DFT results

Crystal & Space group & Case & Theory & Result \\
\hline
B-Nb2O5 & C2/c & Nb 3d core level, reference: niobium, in space group 229 & DFT-r2SCAN & binding energy relative to the valence band maximum 204.62 eV; core-level binding energy shift 2.32 eV; initial-state component of the XPS chemical shift 0.64 eV; screening contribution to ΔE_B 1.67 eV \\
clinopyroxene MgGeO3 & C2/c & Mg 2p3/2 core level & DFT-HSE06 & binding energy relative to the valence band maximum 47.03 eV \\
Mg2In2Se5 & P-3m1 & In 3d5/2 core level & DFT-HSE06 & binding energy relative to the valence band maximum 441.74 eV \\
Si2(CN2)N2 & Aea2, #41 & silicon 2p core state, reference: silicon, in space group 227 & DFT-r2SCAN & binding energy relative to the valence band maximum 100.32 eV; core-level binding energy shift 1.53 eV; initial-state component of the XPS chemical shift -0.27 eV; screening contribution to ΔE_B 1.80 eV \\
Sr3P6O6N8 & P-3 & N 1s core level & DFT-HSE06 & binding energy relative to the valence band maximum 395.41 eV \\
Ba6Nb5S17 & P1, #1 & niobium 3d core state, reference: niobium, in space group 229 & DFT-r2SCAN & binding energy relative to the valence band maximum 204.48 eV; initial-state component of the XPS chemical shift 2.28 eV \\
GaAl3Sb4 & P-43m & Al 2p3/2 core level & DFT-HSE06 & binding energy relative to the valence band maximum 72.95 eV \\